Simulation summary

| Formula | Space group | Method | Result |
|---|---|---|---|
| TlPdSm | P-62m, no. 189 | DFT (r2SCAN) | ρ (I ∥ a) at room temperature 77 micro-ohm cm; resistivity parallel to c at room temperature 32 micro-ohm cm |
| Au11PdCa | C2/m, no. 12 | DFT (r2SCAN) | worst-axis resistivity scaling figure of merit ρ0 × λ 23.1 ×10⁻¹⁶ Ω m² |
| Sn2AuIr | P-3m1, no. 164 | r2SCAN+rVV10 | shear modulus μ 42 GPa; Young's modulus of elasticity 114 GPa |
| Ni4MgCe | F-43m, no. 216 | DFT (r2SCAN) | localised surface plasmon Q factor (−ε1/ε2) for 633 nm light 0.15; solar energy absorption of an opaque layer 38 %; daylight transmittance of a 10 nm film 19 %; average interband ε₂ between 800 and 2500 nm 54 |